GdZnSbO in P4/nmm; r2SCAN meta-GGA; strain ε of the best symmetry-retaining coincidence lattice with Ge(001): 2.1 %; lattice mismatch strain with Ge(001) for the best simple match that retains symmetry: 2.1 %; strain ε at the optimal simple lattice match with Ge(001): 2.1 %